First-principles data

crystal & space group & system & measured & method & result \\
\hline
Ag3TaS4 & P-43m & Ta on Ag's site & - & HSE06 & (1+/0) charge transition level above the VBM 0.97 eV; (1+/0) charge transition level below the CBM 1.81 eV; (0/1-) charge transition level above the VBM 2.66 eV; (0/1-) charge transition level below the CBM 0.12 eV \\
La2NiAg & P21/m & - & - & r2SCAN & G-modulus 10.4 GPa; Young's modulus 29.2 GPa; Poisson coefficient 0.41; calculated density 7.12 g/cm^3; B 51.1 GPa; Ranganathan–Ostoja-Starzewski anisotropy index 0.92 \\
Fr₃Rb₂AuSb₂ (francium rubidium gold antimonide) & R3̄m & - & - & r2SCAN+rVV10 shifted to the HSE06 gap & long-wavelength refractive index 2.69; optical dielectric constant 7.24; real part of the complex refractive index at 589 nm 3.83; static electronic birefringence 0.439; refractive-index anisotropy at 589 nm 1.670; photon energy at which the direct absorption coefficient reaches 1 μm⁻¹ 1.82 eV \\
KBaRhH₆ (potassium barium rhodium hydride) & F4̄3m & - & - & r2SCAN & me* 0.76 m_0 \\
rhombohedral GdCr₃(BO₃)₄ & - & - & - & r2SCAN+U & F_vib(50 K) 102 meV atom⁻¹; F_vib(100 K) 102 meV atom⁻¹; F_vib(200 K) 96 meV atom⁻¹; F_vib(298 K) 85 meV atom⁻¹; F_vib(600 K) 21 meV atom⁻¹; F_vib(1000 K) -113 meV atom⁻¹ \\
Mg30NiMnO32 & P4/mmm & - & - & r2SCAN+U shifted to the HSE06 gap & photon energy at which the direct absorption coefficient reaches 1 μm⁻¹ 4.25 eV; calculated absorption onset relative to the band gap 0.04 eV; photon energy at which the direct absorption coefficient reaches 10 μm⁻¹ 6.99 eV; linear absorption coefficient (direct transitions, 589 nm) 0.00 per μm; limiting efficiency of a 0.5-micrometre-thick solar cell based on the direct absorption spectrum 0.0 % \\
intermetallic Sc₂AgZn₃ & Fmmm & - & - & r2SCAN & 3d-projected electron count per Sc site in the occupied bands 2.1; DOS-weighted average of E − EF over occupied Sc 3d states -1.70 eV; 4d-projected electron count per Ag site in the occupied bands 9.8; DOS-weighted average of E − EF over occupied Ag 4d states -5.33 eV; 3d-projected electron count per Zn site in the occupied bands 10; DOS-weighted average of E − EF over occupied Zn 3d states -7.33 eV \\
Hf₂SiGeO₈ & I4̄m2 & - & - & PET-OMAD-S (machine-learned potential) & incompressibility 219 GPa \\
delafossite AgScO₂ & R3̄m & point defect V_Ag, chemical potentials set by the host's decomposition products & - & r2SCAN with HSE06 band edges & E_f(q = 0, EF = E_VBM) 2.40 eV; E_f(q = -1, EF = E_VBM) 2.47 eV \\
beta-SnSe & Cmcm & +1% uniaxial strain along [001] & unstrained SnSe (Pnma): density 6.179 g/cm³ (273 K) & r2SCAN+rVV10 & a-axis lattice constant 4.230 Å; cell length b 11.80 Å; c lattice constant 4.275 Å; calculated density 6.152 g/cm^3; average nearest-neighbour interatomic distance 2.704 Å; minimum first-shell coordination distance d_min of Se 2.704 Å \\
Ta₂CoB₂ (tantalum cobalt boride) & P4/mbm & (211)-oriented surface & - & PBEsol & vacuum work function 4.42 eV \\
intermetallic MnBe₂ & P6₃/mmc & - & - & r2SCAN & α_sol (flat surface) 43 %; luminous transmittance in daylight (10 nm film) 24 %; −ε′/ε″ (633 nm) 0.00; 633 nm reflectivity 54 %; avg. imaginary dielectric constant from band-to-band transitions (800–2500 nm) 43.9; mean absorption cross section per unit volume of a small sphere in water at wavelengths from 700 to 1350 nm 4.5 μm² per μm³ \\
intermetallic TiPd₂In & P4/mmm & - & - & PBEsol & ρph(300 K) in the ab plane 39.84 uOhm cm; phonon-limited resistivity along the c axis at room temperature 52.58 uOhm cm; λe-ph 0.554; electronic mean free path at room temperature 5.648 nm \\
Cu₂Cd₀.₇₅Zn₀.₂₅GeSe₄ & I4̄2m & random solid solution & - & HSE06 & calculated Eg (with SOC) 0.80 eV; calculated bowing constant of the band gap -0.04 eV \\
intermetallic Y₃PdAg₂In₃ & P6̄2m & - & - & r2SCAN & average Bader charge of Y 1.67 e; average Bader charge of Pd -1.20 e; average Bader charge of Ag -1.41 e; average Bader charge of In -0.33 e \\
Cu₂Se₃S & Pm & - & - & r2SCAN & intensity reflection coefficient at 450 nm 36 %; intensity reflection coefficient at 550 nm 25 %; intensity reflection coefficient at 633 nm 22 %; intensity reflection coefficient at 650 nm 24 % \\